Computed values

Crystal, Space group, Method, Result
orthorhombic MnV2O5 (manganese vanadium oxide), "Cmcm, orthorhombic", r2SCAN+U, conduction-band density-of-states effective mass 5.9 mₑ; conduction band effective density of states Nc at 300 K 3.6e+20 cm⁻³; energy difference from the first conduction band to the next with the same spin 0.13 eV; effective mass of a hole (m*h) 5.7 mₑ; density-of-states mass md* for holes 5.7 mₑ; hole effective density of states (Nv) at 300 K 3.4e+20 cm⁻³
SiPN3, Cc, DFT-r2SCAN, conduction-band density-of-states effective mass 1.2 mₑ; conduction band effective density of states Nc at 300 K 3.2e+19 cm⁻³; energy difference between the first and second conduction bands 0.31 eV; effective mass of a hole (m*h) 2.0 mₑ; density-of-states mass md* for holes 3.6 mₑ; hole effective density of states (Nv) at 300 K 1.7e+20 cm⁻³
monoclinic Na3CeNp2Te6 (sodium cerium neptunium telluride), "C2/m, monoclinic", r2SCAN+rVV10, conduction-band density-of-states effective mass 2.1 mₑ; conduction band effective density of states Nc at 300 K 7.5e+19 cm⁻³; energy difference from the first conduction band to the next with the same spin 0.02 eV; absolute energy difference between the majority- and minority-spin conduction band edges 0.35 eV; effective mass of a hole (m*h) 6.3 mₑ; density-of-states mass md* for holes 3.9 mₑ
monoclinic C13H9ClOS, "P21, monoclinic", r2SCAN+rVV10, conduction-band density-of-states effective mass 2.3 mₑ; conduction band effective density of states Nc at 300 K 8.5e+19 cm⁻³; energy difference between the first and second conduction bands 0.08 eV; effective mass of a hole (m*h) 3.6 mₑ; density-of-states mass md* for holes 6.7 mₑ; hole effective density of states (Nv) at 300 K 4.3e+20 cm⁻³
triclinic C16H20N2O2, "P1, triclinic", r2SCAN+rVV10, conduction-band density-of-states effective mass 9.6 mₑ; conduction band effective density of states Nc at 300 K 7.5e+20 cm⁻³; energy difference between the first and second conduction bands 0.01 eV; effective mass of a hole (m*h) 20 mₑ; density-of-states mass md* for holes 9.7 mₑ; hole effective density of states (Nv) at 300 K 7.5e+20 cm⁻³
orthorhombic RbNb4Br11 (rubidium niobium bromide), "Pmma, orthorhombic", r2SCAN+rVV10, conduction-band density-of-states effective mass 2.8 mₑ; conduction band effective density of states Nc at 300 K 1.2e+20 cm⁻³; energy difference between the first and second conduction bands 0.00 eV; effective mass of a hole (m*h) 3.0 mₑ; density-of-states mass md* for holes 4.7 mₑ; hole effective density of states (Nv) at 300 K 2.5e+20 cm⁻³
tetragonal TcCs2Br5Cl, "I4mm, tetragonal", r2SCAN+rVV10, conduction-band density-of-states effective mass 3.5 mₑ; conduction band effective density of states Nc at 300 K 1.6e+20 cm⁻³; energy difference from the first conduction band to the next with the same spin 0.04 eV; effective mass of a hole (m*h) 2.4 mₑ; density-of-states mass md* for holes 5.0 mₑ; hole effective density of states (Nv) at 300 K 2.8e+20 cm⁻³
Li3BN2, P42/mnm, DFT-r2SCAN, conduction-band density-of-states effective mass 1.7 mₑ; conduction band effective density of states Nc at 300 K 5.8e+19 cm⁻³; energy difference between the first and second conduction bands 0.00 eV; effective mass of a hole (m*h) 1.5 mₑ; density-of-states mass md* for holes 5.4 mₑ; hole effective density of states (Nv) at 300 K 3.1e+20 cm⁻³
tetragonal BaSr3Ti4O12 (barium strontium titanium oxide), "P4/mmm, tetragonal", DFT-r2SCAN, conduction-band density-of-states effective mass 2.3 mₑ; conduction band effective density of states Nc at 300 K 8.5e+19 cm⁻³; energy difference between the first and second conduction bands 0.00 eV; effective mass of a hole (m*h) 2.0 mₑ; density-of-states mass md* for holes 5.1 mₑ; hole effective density of states (Nv) at 300 K 2.9e+20 cm⁻³
tetragonal Cs3AmF8 (cesium americium fluoride), "I4/mmm, tetragonal", DFT-r2SCAN, conduction-band density-of-states effective mass 20 mₑ; conduction band effective density of states Nc at 300 K 2.3e+21 cm⁻³; energy difference from the first conduction band to the next with the same spin 0.00 eV; absolute energy difference between the majority- and minority-spin conduction band edges 1.40 eV; effective mass of a hole (m*h) 16 mₑ; density-of-states mass md* for holes 8.9 mₑ
CdAlNpO6, P-31c, DFT-r2SCAN, conduction-band density-of-states effective mass 14 mₑ; conduction band effective density of states Nc at 300 K 1.4e+21 cm⁻³; energy difference between the first and second conduction bands 0.00 eV; effective mass of a hole (m*h) 1.6 mₑ; density-of-states mass md* for holes 3.6 mₑ; hole effective density of states (Nv) at 300 K 1.7e+20 cm⁻³
AgCuF4, C2/c, DFT-r2SCAN, conduction-band density-of-states effective mass 3.2 mₑ; conduction band effective density of states Nc at 300 K 1.4e+20 cm⁻³; energy difference between the first and second conduction bands 0.00 eV; effective mass of a hole (m*h) 6.6 mₑ; density-of-states mass md* for holes 16 mₑ; hole effective density of states (Nv) at 300 K 1.6e+21 cm⁻³
rhombohedral MnTiF6 (manganese titanium fluoride), "R-3, rhombohedral", r2SCAN+U, conduction-band density-of-states effective mass 33 mₑ; conduction band effective density of states Nc at 300 K 4.8e+21 cm⁻³; energy difference from the first conduction band to the next with the same spin 0.00 eV; effective mass of a hole (m*h) 14 mₑ; density-of-states mass md* for holes 18 mₑ; hole effective density of states (Nv) at 300 K 2e+21 cm⁻³
trigonal Ca2MgH6 (calcium magnesium hydride), "P-3m1, trigonal", DFT-r2SCAN, conduction-band density-of-states effective mass 1.7 mₑ; conduction band effective density of states Nc at 300 K 5.5e+19 cm⁻³; energy difference between the first and second conduction bands 0.82 eV; effective mass of a hole (m*h) 0.43 mₑ; density-of-states mass md* for holes 0.89 mₑ; hole effective density of states (Nv) at 300 K 2.1e+19 cm⁻³
rhombohedral Na2Mg3Cl8 (sodium magnesium chloride), "R-3m, rhombohedral", DFT-r2SCAN, conduction-band density-of-states effective mass 0.40 mₑ; conduction band effective density of states Nc at 300 K 6.4e+18 cm⁻³; energy difference between the first and second conduction bands 1.43 eV; effective mass of a hole (m*h) 4.7 mₑ; density-of-states mass md* for holes 14 mₑ; hole effective density of states (Nv) at 300 K 1.4e+21 cm⁻³
cubic Fr2KEuF6 (francium potassium europium fluoride), "Fm-3m, cubic", DFT-r2SCAN, conduction-band density-of-states effective mass 18 mₑ; conduction band effective density of states Nc at 300 K 2e+21 cm⁻³; energy difference from the first conduction band to the next with the same spin 3.98 eV; absolute energy difference between the majority- and minority-spin conduction band edges 3.73 eV; density-of-states mass md* for holes 34 mₑ; hole effective density of states (Nv) at 300 K 4.9e+21 cm⁻³
C16H13BrO2, P21, r2SCAN+rVV10, conduction-band density-of-states effective mass 8.3 mₑ; conduction band effective density of states Nc at 300 K 6e+20 cm⁻³; energy difference between the first and second conduction bands 0.00 eV; effective mass of a hole (m*h) 15 mₑ; density-of-states mass md* for holes 7.9 mₑ; hole effective density of states (Nv) at 300 K 5.6e+20 cm⁻³
NaV5S8, Cm, DFT-r2SCAN, conduction-band density-of-states effective mass 1.4 mₑ; conduction band effective density of states Nc at 300 K 4.1e+19 cm⁻³; energy difference from the first conduction band to the next with the same spin 0.24 eV; absolute energy difference between the majority- and minority-spin conduction band edges 0.26 eV; effective mass of a hole (m*h) 2.2 mₑ; density-of-states mass md* for holes 2.6 mₑ
monoclinic Ti3La3O8Se2, "P21/m, monoclinic", r2SCAN+U, conduction-band density-of-states effective mass 2.8 mₑ; conduction band effective density of states Nc at 300 K 1.2e+20 cm⁻³; energy difference from the first conduction band to the next with the same spin 0.01 eV; effective mass of a hole (m*h) 31 mₑ; density-of-states mass md* for holes 9.4 mₑ; hole effective density of states (Nv) at 300 K 7.2e+20 cm⁻³
monoclinic RbNbAs2O8, "C2/m, monoclinic", DFT-r2SCAN, conduction-band density-of-states effective mass 2.0 mₑ; conduction band effective density of states Nc at 300 K 7.1e+19 cm⁻³; energy difference between the first and second conduction bands 0.55 eV; effective mass of a hole (m*h) 4.9 mₑ; density-of-states mass md* for holes 6.4 mₑ; hole effective density of states (Nv) at 300 K 4.1e+20 cm⁻³
monoclinic AuCs4HF2, "P2/m, monoclinic", r2SCAN+rVV10, conduction-band density-of-states effective mass 0.75 mₑ; conduction band effective density of states Nc at 300 K 1.6e+19 cm⁻³; energy difference between the first and second conduction bands 0.55 eV; effective mass of a hole (m*h) 11 mₑ; density-of-states mass md* for holes 7.9 mₑ; hole effective density of states (Nv) at 300 K 5.6e+20 cm⁻³
LaAuO2, Immm, DFT-r2SCAN, conduction-band density-of-states effective mass 1.5 mₑ; conduction band effective density of states Nc at 300 K 4.5e+19 cm⁻³; energy difference between the first and second conduction bands 1.67 eV; effective mass of a hole (m*h) 0.63 mₑ; density-of-states mass md* for holes 2.5 mₑ; hole effective density of states (Nv) at 300 K 9.7e+19 cm⁻³
tetragonal PtRb2I4Br2, "I4/mmm, tetragonal", r2SCAN+rVV10, conduction-band density-of-states effective mass 0.68 mₑ; conduction band effective density of states Nc at 300 K 1.4e+19 cm⁻³; energy difference between the first and second conduction bands 1.16 eV; effective mass of a hole (m*h) 0.79 mₑ; density-of-states mass md* for holes 1.6 mₑ; hole effective density of states (Nv) at 300 K 5.1e+19 cm⁻³
trigonal SrGeSeO6, "P-31c, trigonal", DFT-r2SCAN, conduction-band density-of-states effective mass 0.61 mₑ; conduction band effective density of states Nc at 300 K 1.2e+19 cm⁻³; energy difference between the first and second conduction bands 0.38 eV; effective mass of a hole (m*h) 8.8 mₑ; density-of-states mass md* for holes 18 mₑ; hole effective density of states (Nv) at 300 K 1.9e+21 cm⁻³